TiSiO4 in F-43m, holes by r2SCAN + spin-orbit coupling → highest power factor over relaxation time (300 K) 40 ×10¹⁰ W/(m K² s), highest power factor over relaxation time (600 K) 64 ×10¹⁰ W/(m K² s), highest power factor over relaxation time (900 K) 77 ×10¹⁰ W/(m K² s)
GaN4 in C2/m by MS1 (remark: doubtful: it includes the strain energy of another functional's geometry) → formation energy 0.71 eV per atom
Ca2YN2 in R-3m, No. 166 by r2SCAN+rVV10 → theoretical band gap 0.00 eV
calcium metaborate(II) by an optimally tuned hybrid → theoretical band gap 9.77 eV
Au3Ag3Ga in P63/m, No. 176, Ge_Ga center, 1 in every 4 substituted by GGA-PBEsol → density of states within about 0.4 eV of the Fermi level 0.291 states/eV per atom
RbVO(PO4) in P212121 by r2SCAN+U and HSE06 → largest shear thickness coupling k2 0.4 %, largest clamped film e31f 0.08 C/m², largest harvesting figure 0.13 GPa
Ti5NbIn2 in I4/mmm, No. 139 by r²SCAN → plasma frequency 2.57 eV, rms Fermi velocity 2.43 ×10⁵ m/s, resistivity times mean free path 20.8 ×10⁻¹⁶ Ω m², lowest plasma frequency 1.33 eV, highest plasma frequency 3.00 eV, resistivity times mean free path along best axis 15.4 ×10⁻¹⁶ Ω m²
Rb2CuAgH4 in Fddd, No. 70 by HSE → theoretical band gap 2.55 eV
Ag2HgGeTeS3(110) in Cm, No. 8, half a layer of Hg termination above S, from the bulk band edges by HSE → surface electron affinity 4.84 eV
CdV2(P2O7)2 in P-1, No. 2, calculated at 600 K by r2SCAN+U → lattice thermal conductivity 1.6 W/(m K), isotopically pure lattice thermal conductivity 1.6 W/(m K), lattice thermal conductivity in 100 nm grains 1.5 W/(m K), lattice thermal diffusivity 0.53 mm²/s, isochoric heat capacity 2.98 MJ/(m³ K), heat capacity weighted anharmonic linewidth percent of frequency 6.2
La2Rh3IrSb4 in P-4m2, No. 115 by r²SCAN → electrons per atom (filled shells, La 5d) 2.2, band centre from the Fermi level (filled shells, La 5d) -2.49 eV, electrons per atom (filled shells, La 4f) 0.2, band centre from the Fermi level (filled shells, La 4f) -1.80 eV, electrons per atom (filled shells, Rh 4d) 8.5, band centre from the Fermi level (filled shells, Rh 4d) -2.77 eV
ordered NBr0.5Cl0.5 in C2/c, No. 15 by r2SCAN+rVV10 → electron mass (along [101]) 4.0 m_e, electron mass (along b) 29 m_e, electron mass (at 27° from a) 40 m_e
As2Se in P-3m1, No. 164 by r2SCAN+rVV10 → interband ε2 (3 eV) 27, interband ε2 (5 eV) 6.3
BaSb in P-6m2, No. 187 by r2SCAN+rVV10 (remark: without LO-TO splitting) → highest zone-center phonon frequency 130 cm⁻¹
SnSe2 in R-3m, (0001) surface, ending in Se over Sn by r2SCAN+rVV10 → surface energy 0.13 J/m²
NiBi2 in C2/m, No. 12 by r²SCAN → interband ε2 (3 eV) 18, interband ε2 (5 eV) 7.7
Cu3Ag in I4/mmm by r²SCAN → volume 12.9 Å³ per atom
Co2MnFe3(PO4)6 in R3, No. 146 by r2SCAN+U → volume 11.8 Å³ per atom
CoGa2S4 in I-4 by r²SCAN → percent change of axes for 1 percent of volume (a) 0.36, percent change of axes for 1 percent of volume (c) 0.27
cubic ScB12 (111)/hexagonal MoSe2 (0001) interface by r2SCAN+rVV10 (remark: this method failed a lab check: work of separation) → work of separation 0.57 J/m²
CaCu3Ti4O12 in Im-3, at 600 K by r²SCAN → frequency below which heat is carried in 100 nm grains (50%) 122 cm-1, frequency below which heat is carried in 100 nm grains (90%) 327 cm-1
Co8PdS8 in Fm-3m by r²SCAN → nearest neighbours (Co–S) 2.13 Å, nearest neighbours (Pd–S) 2.48 Å
ordered ZnSn0.5Ge0.5N2 in Pmn21, No. 31 by r²SCAN (remark: signs depend on the cell's orientation) → piezoelectric strain coefficient (d15) -4.8 pC/N, piezoelectric strain coefficient (d24) -5.0 pC/N, piezoelectric strain coefficient (d31) -1.8 pC/N, piezoelectric strain coefficient (d32) -2.2 pC/N, piezoelectric strain coefficient (d33) 3.6 pC/N
rock salt strontium selenide by r2SCAN+rVV10 with HSE06 band edges → p type limit above valence band -0.61 eV, n type limit below conduction band -1.46 eV
InGa2O4F in R-3m, No. 166 by r2SCAN+rVV10 → density 6.09 g/cm³, energy above competing phases 56 meV/atom, cohesive energy 4.79 eV/atom
BaSr2In2 in P4/mbm by r²SCAN → resistivity times mean free path along worst axis 43.9 ×10⁻¹⁶ Ω m², spin polarisation of current -16 %
Ca4GaNbO8 in P21/c, No. 14 by r²SCAN → electron density of states mass 3.9 m_e, effective density of conduction states at 300 K 1.9e+20 per cm³, distance to the next conduction band 0.00 eV, hole mass 8.0 m_e, hole density of states mass 8.0 m_e, effective density of valence states at 300 K 5.7e+20 per cm³
orthorhombic LaInO3 (001) on top of pyrite-type PtAs2 (110) by r2SCAN+rVV10 with HSE06 band edges → valence offset (film less substrate) -1.85 eV
Sn0.881S0.119O2 in P42/mnm, No. 136, randomly mixed alloy by HSE → theoretical band gap 2.28 eV
NaTl2IrF6 in Fm-3m, No. 225 by r²SCAN → volume 15.4 Å³ per atom
K2Ti(OH)6 in R-3 by r2SCAN+rVV10 → field gradient Vzz (H) 4.42 ×10²¹ V/m², field gradient's asymmetry (H) 0.03, quadrupole coupling size (H) 0.305 MHz, highest NQR line (H) 0.231 MHz
SbSiTe3 in R-3, No. 148, V_Si center, in the growth limit that most favours this defect by r2SCAN+rVV10 with HSE06 band edges → formation energy with Fermi level at valence band top (charge -4) 2.21 eV